[PBE+D3(BJ)] TaPtS4 (P2/m): conventional cell volume = 114.7 Å³, number of formula units Z = 1
[PET-OMat-S+D3(BJ) (machine-learned potential)] AuCoS2 (R-3m): conventional cell volume (hexagonal axes) = 196.7 Å³, number of atoms in the cell = 12
[r2SCAN meta-GGA] Mg5Ga2Sn2 (Cmce): conventional cell volume (36 atoms) = 789.8 Å³, volume per atom = 21.94 Å³
[r²SCAN+rVV10] CsNbI3 (P-6m2): conventional cell volume = 385.8 Å³, number of atoms in the cell = 10
[SCAN] LaScNi2Ga2 (P-3m1): conventional cell volume = 108.7 Å³, number of atoms in the cell = 6, volume per atom = 18.12 Å³
[DFT (PBEsol)] BaLaCo2O5 (P4/mmm) (remark: doubtful): conventional cell volume = 111.6 Å³, number of atoms in the cell = 9, volume per atom = 12.40 Å³
[MACE-MPA-0 (machine-learned potential)] alpha-quartz germania: conventional cell volume (Z = 3) = 129.3 Å³, volume per atom = 14.36 Å³
[SevenNet-l3i5 (machine-learned potential)] In3Ga2N4As (R3m): conventional cell volume (hexagonal axes) = 494.1 Å³, number of formula units Z = 3, volume per atom = 16.47 Å³
[DFT (PBE)] gillespite I (BaFeSi4O10): conventional cell volume = 947.2 Å³, number of formula units Z = 4
[r2SCAN meta-GGA] Au3Cu7 (C2/m): conventional cell volume = 267.3 Å³, number of formula units Z = 2
[r2SCAN meta-GGA] Rb2SrTaO3F3 (R3m): conventional cell volume (hexagonal axes, Z = 3) = 518.1 Å³, volume per atom = 17.27 Å³
[DFT (PBEsol)] C40 tantalum disilicide: conventional cell volume (9 atoms) = 128.7 Å³